Computed values

| formula | symmetry | functional | result |
|---|---|---|---|
| Zn9In3Ga2 | Immm | r²SCAN | EFG V_zz (Ga) 1.37 ×10²¹ V/m²; Ga-site field-gradient asymmetry parameter 0.37; magnitude of the Ga quadrupole coupling constant 5.68 MHz; position of the highest-frequency peak in the gallium NQR spectrum 2.90 MHz |
| rhombohedral Ca₈As₃PI₄ | R3̄m, no. 166 | r²SCAN+rVV10 | EFG V_zz (As) 3.12 ×10²¹ V/m²; As-site field-gradient asymmetry parameter 0.27; magnitude of the As quadrupole coupling constant 23.5 MHz; position of the highest-frequency peak in the arsenic NQR spectrum 11.9 MHz; EFG V_zz (P) 1.33 ×10²¹ V/m²; P-site field-gradient asymmetry parameter 0.00 |
| monoclinic Cu₂C₂N₃H₂Br₂ | C2/c, no. 15 | r²SCAN | EFG V_zz (C) -2.12 ×10²¹ V/m²; C-site field-gradient asymmetry parameter 0.45; EFG V_zz (H) 2.91 ×10²¹ V/m²; H-site field-gradient asymmetry parameter 0.09; magnitude of the H quadrupole coupling constant 0.201 MHz; position of the highest-frequency peak in the hydrogen NQR spectrum 0.156 MHz |
| Ir3Zn | C2/m | r²SCAN | EFG V_zz (Zn) 3.57 ×10²¹ V/m²; Zn-site field-gradient asymmetry parameter 0.35; magnitude of the Zn quadrupole coupling constant 10.5 MHz; position of the highest-frequency peak in the zinc NQR spectrum 3.09 MHz |